First-principles data

Compound & Space group & Case & Theory & Remark & Result & measured \\
\hline
BaAgScSe$_{3}$ & P2$_{1}$/m & manganese dopant on a scandium site (MnSc) & r2SCAN+rVV10 with HSE06 band edges & - & zero-phonon line energy E$_{ZPL}$ for capture of an electron by the defect with charge 0 1.13 eV; d$_{FC}$ (electron capture, initial charge state 0) 0.30 eV; average phonon energy for electron capture in charge state 0 21 meV; luminescence band maximum for radiative capture of an electron by the defect with charge 0 0.83 eV & - \\
CrO$_{3}$ & Ama2 & - & r2SCAN+rVV10 & - & vib. free energy (50 K) 80 meV per atom; vib. free energy (100 K) 77 meV per atom; vib. free energy (200 K) 64 meV per atom; vib. free energy (298 K) 44 meV per atom; vib. free energy (600 K) -50 meV per atom; vib. free energy (1000 K) -227 meV per atom & - \\
vertical PbFI/SnSe$_{2}$ heterostructure of monolayers & - & - & r2SCAN+rVV10 with HSE06 band edges & this method failed a lab check: barrier for holes & valence band lineup (SnSe$_{2}$ measured from PbFI) 0.428 eV & - \\
Y$_{6}$MnGa$_{2}$ & P$\bar{6}$2m & - & r2SCAN & - & number of 4d electrons per yttrium atom in filled states 2.0; Y 4d-band center vs. E$_{F}$ (occupied states) -1.23 eV; number of 3d electrons per manganese atom in filled states 5.5; Mn 3d-band center vs. E$_{F}$ (occupied states) -3.27 eV; number of 4s electrons per gallium atom in filled states 1.2; Ga 4s-band center vs. E$_{F}$ (occupied states) -5.93 eV & - \\
bixbyite In$_{2}$O$_{3}$ & Ia$\bar{3}$ & gallium dopant on an indium site adjacent to a silicon dopant on an indium site (GaIn–SiIn) & r2SCAN & - & binding energy of the complex (energy released on pairing) for $\mathrm{Ga_{In}}^{0}$ + $\mathrm{Si_{In}}^{+}$ → ($\mathrm{Ga_{In}}$-$\mathrm{Si_{In}}$)$^{+}$ 0.07 eV & - \\
Pu & Fddd & +3.6% biaxial strain in (010), no Poisson relaxation & HISS & doubtful: it relaxed to a cell whose proportions differ from the given one's by over 8% & theoretical E$_{g}$ 0.00 eV & unstrained Pu (γ, orthorhombic, Fddd): band gap 0 eV (metallic, no gap) \\
Ag$_{10}$Si$_{3}$S$_{11}$ & P$\bar{1}$ & chromium dopant on a silver site (CrAg), Wyckoff position 2i (0.01, 0.27, 0.31), at the chemical potential limit that most favours the defect & r2SCAN with HSE06 band edges & - & formation energy in the +2 charge state with the Fermi level at the valence band maximum 0.25 eV; formation energy in the +1 charge state with the Fermi level at the valence band maximum 0.53 eV; formation energy in the 0 charge state with the Fermi level at the valence band maximum 1.78 eV & - \\
RbGdCuSe$_{3}$ & Cmcm & - & r2SCAN+rVV10 & - & zz component of the Rb electric-field-gradient tensor in its principal axis system 1.71 ×10²¹ V/m²; η of the EFG at Rb 0.35; magnitude of C$_{Q}$(Rb) 5.51 MHz; highest zero-field quadrupole resonance frequency of the Rb nuclei 2.81 MHz; zz component of the Gd electric-field-gradient tensor in its principal axis system 4.73 ×10²¹ V/m²; η of the EFG at Gd 0.09 & - \\
Mg14AgGa & Amm2 & - & r2SCAN & - & ρ × λ (worst axis) 15.7 ×10⁻¹⁶ Ω m² & - \\
CaNiSn$_{2}$ & Cmcm & - & r2SCAN & - & ΔH$_{f}$ -0.47 eV atom⁻¹ & - \\
LaCuAl$_{4}$ & Cmcm & - & r2SCAN & - & La 5d projected DOS at the Fermi level (states/eV per La atom) 0.42; La 4f projected DOS at the Fermi level (states/eV per La atom) 0.11; Cu 3d projected DOS at the Fermi level (states/eV per Cu atom) 0.061; Al 3p projected DOS at the Fermi level (states/eV per Al atom) 0.20 & - \\
K2BaPu3O12 & P-1 & - & r2SCAN & - & effective mass of holes in a direction inclined at 5° to [10$\bar{1}$] 5.7 m_0 & - \\
SrAgP & P6$_{3}$/mmc & - & HSE06+SOC & - & intrinsic σ/τ along the a axis at 600 K 0.0016 ×10¹⁸ per Ω m s; intrinsic σ/τ along the a axis at 900 K 0.067 ×10¹⁸ per Ω m s; ratio of c-axis electrical conductivity to relaxation time at 600 K without doping 0.00033 ×10¹⁸ per Ω m s; ratio of c-axis electrical conductivity to relaxation time at 900 K without doping 0.013 ×10¹⁸ per Ω m s & - \\
Sc2MgMnC & P4/mmm & - & r2SCAN & - & absorption cross section per particle volume (C$_{abs}$/V) for a small sphere immersed in water, 400 to 700 nm 18 μm²/μm³; absorption cross section per particle volume (C$_{abs}$/V) for a small sphere immersed in water, 700 to 1350 nm 5.7 μm²/μm³ & - \\
Cs$_{2}$PaSe$_{3}$ & Cmcm & - & r2SCAN+rVV10 shifted to the HSE06 gap & - & refractive index along the a axis at 589 nm 2.05; refractive index along the b axis at 589 nm 2.32; n$_{c}$(589 nm) 2.05 & - \\
Ga$_{4}$Al$_{4}$Se$_{7}$S & P3m1 & 1.5 GPa & r2SCAN+D3(BJ) & - & V/N 23.3 Å3/atom & - \\